Simulation summary

According to PET-OMAD-S (machine-learned potential), HfV2TaC4 (space group Pmm2) has a lowest zone-center optical phonon frequency (negative if imaginary) of 112.0 cm^-1. According to PET-MAD-S 1.6 (machine-learned potential), chalcopyrite ZnSnN2 (space group I-42d) has a lowest zone-center optical phonon frequency (negative if imaginary) of 145.9 cm^-1. According to DFT (r2SCAN), monoclinic ordered Mg0.25Zn0.75O (space group Pm) has a lowest zone-center optical phonon frequency (negative if imaginary) of 93.15 cm^-1, an average ε∞ of 3.808 and a static refractive index n(0) averaged over directions of 1.951. At the DFT-PBEsol level, triclinic In2YCsI4Br2 (space group P1) (+2% uniaxial strain along [001], other dimensions held) shows a lowest zone-center optical phonon frequency (negative if imaginary) of 24.45 cm^-1, an average ε∞ of 4.350 and a static refractive index n(0) averaged over directions of 2.086. According to SOGGA, orthorhombic Al3GaP3Sb (space group Amm2) has a lowest zone-center optical phonon frequency (negative if imaginary) of 41.66 cm^-1. According to DFT-PBEsol, rhombohedral Zn4MgSe2Te3 (space group R3m) (on the lattice of MgCd4Se2Te3) has a lowest zone-center optical phonon frequency (negative if imaginary) of 29.20 cm^-1. At the DFT-PBEsol level, rhombohedral RhAuTe2 (space group R-3m) shows a lowest zone-center optical phonon frequency (negative if imaginary) of 52.93 cm^-1. At the DFT (r2SCAN) level, trigonal TlScGeF6 (space group P312) shows a lowest zone-center optical phonon frequency (negative if imaginary) of -126.0 cm^-1, an average ε∞ of 2.634, a static refractive index n(0) averaged over directions of 1.623 and a birefringence Δn (ne − no) of -0.081. At the DFT-PBEsol level, Cu5Al6 (space group Immm) shows a lowest zone-center optical phonon frequency (negative if imaginary) of 59.02 cm^-1. According to DFT (r2SCAN), trigonal NaCsPH (space group P3m1) has a lowest zone-center optical phonon frequency (negative if imaginary) of 83.12 cm^-1, an average ε∞ of 4.195 and a static refractive index n(0) averaged over directions of 2.048. According to DFT-PBEsol, monoclinic CdZnCa4As4 (space group Cm) has a lowest zone-center optical phonon frequency (negative if imaginary) of 75.43 cm^-1. At the rVV10 level, TaSe2 (space group R-3m) (+3% biaxial strain in the (0001) plane) shows a lowest zone-center optical phonon frequency (negative if imaginary) of 127.9 cm^-1. At the DFT (r2SCAN) level, orthorhombic GaRuMg (space group Pmmm) (+0.8% biaxial strain in the (100) plane) shows a lowest zone-center optical phonon frequency (negative if imaginary) of 144.9 cm^-1. At the hybrid DFT (HSE06) level, orthorhombic Pb2Zr2CGe3 (space group Pmm2) shows a lowest zone-center optical phonon frequency (negative if imaginary) of -104.4 cm^-1. At the DFT (r2SCAN) level, LaGe2NbO8 (space group I-4m2) shows a lowest zone-center optical phonon frequency (negative if imaginary) of 59.58 cm^-1, a mean κ_lat (T = 300 K) of 3.095 W m⁻¹ K⁻¹, a lattice thermal conductivity κ⊥ (normal to c) at room temperature of 3.033 W m⁻¹ K⁻¹, a κL along the c axis at room temperature of 3.219 W m⁻¹ K⁻¹ and an average κL at room temperature (isotopically pure) of 3.100 W m⁻¹ K⁻¹. At the DFT-PBEsol level, tetragonal Al3Si2N3O4 (space group I-4m2) shows a lowest zone-center optical phonon frequency (negative if imaginary) of -382.6 cm^-1. According to DFT (r2SCAN), trigonal Zn3CdMg2Te6 (space group P3m1) (+2.4% biaxial strain in the (0001) plane, other dimensions held) has a lowest zone-center optical phonon frequency (negative if imaginary) of 22.89 cm^-1, an average ε∞ of 6.786 and a static refractive index n(0) averaged over directions of 2.605. At the MACE-MPA-0 (machine-learned potential) level, beta-PbO2 (-1.5% uniaxial strain along [100]) shows a lowest zone-center optical phonon frequency (negative if imaginary) of 64.54 cm^-1. According to DFT (r2SCAN), tetragonal ordered In0.75Ga0.25N (space group I-42m) has a lowest zone-center optical phonon frequency (negative if imaginary) of 129.5 cm^-1, a mean κ_lat (T = 300 K) of 62.11 W m⁻¹ K⁻¹, a lattice thermal conductivity κ⊥ (normal to c) at room temperature of 63.51 W m⁻¹ K⁻¹, a κL along the c axis at room temperature of 59.31 W m⁻¹ K⁻¹ and an average κL at room temperature (isotopically pure) of 63.22 W m⁻¹ K⁻¹. At the DFT (LDA) level, tetragonal AlCd2AuSe4 (space group I-42m) shows a lowest zone-center optical phonon frequency (negative if imaginary) of 17.39 cm^-1. At the DFT-PBEsol level, Mg2Zn3SSe4 (space group R3m) (+1.6% biaxial strain in the (10-10) plane) shows a lowest zone-center optical phonon frequency (negative if imaginary) of 34.32 cm^-1. At the DFT (r2SCAN) level, BaAg2O2 (space group I41/amd) shows a lowest zone-center optical phonon frequency (negative if imaginary) of 33.71 cm^-1, a mean κ_lat (T = 300 K) of 1.458 W m⁻¹ K⁻¹, a lattice thermal conductivity κ⊥ (normal to c) at room temperature of 1.464 W m⁻¹ K⁻¹, a κL along the c axis at room temperature of 1.445 W m⁻¹ K⁻¹ and an average κL at room temperature (isotopically pure) of 1.460 W m⁻¹ K⁻¹. According to DFT (r2SCAN), orthorhombic TiCs2Se3 (space group Cmcm) has a lowest zone-center optical phonon frequency (negative if imaginary) of 30.93 cm^-1. At the DFT-PBEsol level, BaPt2Sn2 (space group I4/mmm) shows a lowest zone-center optical phonon frequency (negative if imaginary) of -51.16 cm^-1.